Computed values

Within GFN1-xTB (tight binding), monoclinic ordered Ge<sub>0.25</sub>Si<sub>0.75</sub> (P2/m, monoclinic) is found to have a volume of the unit cell (8 atoms) of 180.2 Å³.

Within PBEsol, cubic V<sub>2</sub>Ni (Fm-3m, cubic) is found to have a cell volume of 167.6 Å³ and a number of atoms in the cell of 12.

Within r2SCAN, HfCuSi2 (P4/nmm) is found to have a cell volume (Z = 2) of 120.4 Å³.

tetragonal Mn<sub>2</sub>YB<sub>2</sub> (I4/mmm, tetragonal) was studied in PET-OMat-S (machine-learned potential), where its cell volume V equals 119.8 Å³, its number of formula units Z equals 2 and its volume per atom equals 11.98 Å³.

Li2InGaO4 (I-4) was studied in HSE06, where its volume of the unit cell (16 atoms) equals 189.0 Å³ and its volume per atom equals 11.81 Å³.

triclinic Li<sub>2</sub>C<sub>6</sub>H<sub>4</sub>O<sub>8</sub>S<sub>2</sub>·4H<sub>2</sub>O (P-1, triclinic) was studied in r²SCAN+rVV10, where its volume of the conventional unit cell (34 atoms) equals 299.9 Å³.

orthorhombic CrMn<sub>4</sub>Ta (Amm2, orthorhombic) was studied in PET-OMat-S (machine-learned potential), where its cell volume V (12 atoms) equals 149.5 Å³.

Within r²SCAN+rVV10, BaTa2Se4 (Pbcn) is found to have a unit cell volume of 695.8 Å³, a number of formula units Z of 4 and a volume per atom of 24.85 Å³.

Within PBE, rock-salt ScP (Fm-3m, cubic) is found to have a unit cell volume of 150.1 Å³, a number of atoms in the cell of 8 and a volume per atom of 18.77 Å³.

trigonal In<sub>4</sub>B<sub>2</sub>N<sub>3</sub>As<sub>3</sub> (P3m1, trigonal) was studied in MACE-MPA-0 (machine-learned potential) (remark: doubtful: it relaxed to a cell whose proportions differ from the given one's by over 8%), where its volume of the conventional unit cell (12 atoms) equals 222.7 Å³.

Within r²SCAN+rVV10, tetragonal Cd<sub>2</sub>SiS<sub>4</sub> (I-42m, tetragonal) is found to have a unit cell volume (Z = 2) of 338.9 Å³.

VNi8As2 (Immm) was studied in PBEsol, where its unit cell volume equals 252.1 Å³, its number of formula units Z equals 2 and its volume per atom equals 11.46 Å³.